First-principles data

Task: estimate the PET-MAD-S 1.6 (machine-learned potential) result for zinc blende SnC.
Answer: unit-cell volume (Z = 4) 128.8 Å³

Q: What does HSE06 give for Ru2LaGeAs (space group I4mm, tetragonal)?
A: The unit-cell volume is 184.2 Å³ and the number of atoms in the cell is 10.

Task: estimate the PBE result for BaB2OF6 (space group C2, monoclinic).
Answer: unit-cell volume (Z = 2) 312.0 Å³

Task: estimate the PBEsol result for HfZr3Au2 (space group P4mm).
Answer: unit-cell volume 122.0 Å³ and number of atoms in the cell 6

Task: estimate the r2SCAN result for Li6O7C2 (space group Immm, orthorhombic).
Answer: unit-cell volume 293.1 Å³ and number of atoms in the cell 30

Q: What does r2SCAN give for GaCr6MgLiC3 (space group Ama2, orthorhombic)?
A: The unit-cell volume is 585.6 Å³ and the number of atoms in the cell is 48.

Task: estimate the rev-vdW-DF2 result for Sn2MoS4Se2 (space group C2/m, monoclinic).
Answer: unit-cell volume 404.4 Å³ and number of formula units Z 2

Q: What does r2SCAN give for Ir2SrO5 (space group Cmcm, orthorhombic)?
A: The unit-cell volume is 409.6 Å³ and the number of formula units Z is 4.

Q: What does r2SCAN give for YbNi (space group Pnma, orthorhombic)?
A: The unit-cell volume (Z = 4) is 156.9 Å³ and the volume per atom is 19.61 Å³.

Q: What does PBE+U give for VAgF6 (space group P4_2nm, tetragonal)?
A: The unit-cell volume is 278.2 Å³ and the number of atoms in the cell is 16.

Task: estimate the PET-OMat-S (machine-learned potential) result for Mo5Ta2Ti (space group I4/mmm, tetragonal).
Answer: unit-cell volume (Z = 2) 261.1 Å³ and volume per atom 16.32 Å³

Task: estimate the r2SCAN result for alpha-cristobalite GeO2 (space group P4_12_12, tetragonal).
Answer: unit-cell volume 176.2 Å³, number of atoms in the cell 12 and volume per atom 14.68 Å³

Task: estimate the PBE result for In6Cu5 (space group P4/mmm, tetragonal).
Answer: unit-cell volume (Z = 1) 208.4 Å³

Q: What does r2SCAN+rVV10 give for BiLaSe3 (space group Pnma, orthorhombic)?
A: The unit-cell volume is 560.2 Å³ and the number of atoms in the cell is 20.

Task: estimate the r2SCAN result for Sr4N2HBr (space group R-3m, rhombohedral).
Answer: unit-cell volume (hexagonal axes, 24 atoms) 531.4 Å³

Task: estimate the r2SCAN+rVV10 result for Cs4Cu6S5 (space group P31m).
Answer: unit-cell volume 460.5 Å³ and number of atoms in the cell 15

Task: estimate the PET-OMAD-S (machine-learned potential) result for Hf2Nb2B3 (space group C2/m).
Answer: unit-cell volume 204.1 Å³ and number of formula units Z 2

Q: What does HSEsol give for cadmoselite (CdSe)?
A: The unit-cell volume is 111.9 Å³ and the number of atoms in the cell is 4.

Q: What does r2SCAN give for CaB6 (space group Pm-3m, cubic)?
A: The unit-cell volume is 70.93 Å³ and the number of formula units Z is 1.

Task: estimate the SevenNet-0 (machine-learned potential) result for Ca2SrO3 (space group Immm, orthorhombic).
Answer: unit-cell volume (Z = 2) 194.8 Å³

Q: What does r2SCAN give for Sn3Ni2Mn2 (space group Pnma, orthorhombic)?
A: The unit-cell volume is 481.6 Å³ and the number of atoms in the cell is 28.

Q: What does r2SCAN give for CrB2 (space group P63/mmc)?
A: The unit-cell volume (Z = 4) is 92.83 Å³ and the volume per atom is 7.736 Å³.

Q: What does PBE give for Au4AgSb (space group P-6m2, hexagonal)?
A: The unit-cell volume (6 atoms) is 116.7 Å³.

Task: estimate the r2SCAN result for FrCsAu6Se4 (space group C2/m).
Answer: unit-cell volume (24 atoms) 764.6 Å³ and volume per atom 31.86 Å³

Task: estimate the PBEsol result for CdAu2GeSe2Te2 (space group Fmm2, orthorhombic).
Answer: unit-cell volume (32 atoms) 902.3 Å³

Q: What does LDA give for Heusler GaNi2Ti (space group Fm-3m, cubic)?
A: The unit-cell volume is 190.0 Å³ and the number of atoms in the cell is 16.

Task: estimate the PBEsol result for γ-CuI.
Answer: unit-cell volume (Z = 4) 209.5 Å³

Q: What does HSE06+D3(BJ) give for HgI (space group I4/mmm, tetragonal)?
A: The unit-cell volume (8 atoms) is 311.0 Å³.

Q: What does r2SCAN give for IrCsO2 (space group P-3m1, trigonal)?
A: The unit-cell volume (Z = 1) is 62.22 Å³ and the volume per atom is 15.55 Å³.

Q: What does PBE give for NbTa2C3 (space group I4/mmm, tetragonal)?
A: The unit-cell volume (Z = 2) is 134.9 Å³ and the volume per atom is 11.24 Å³.

Q: What does r2SCAN+rVV10 give for TiCuS2 (space group Fdd2, orthorhombic)?
A: The unit-cell volume (192 atoms) is 3110 Å³ and the volume per atom is 16.20 Å³.

Q: What does r2SCAN give for AuGeNbO5 (space group P3)?
A: The unit-cell volume is 288.0 Å³ and the number of formula units Z is 3.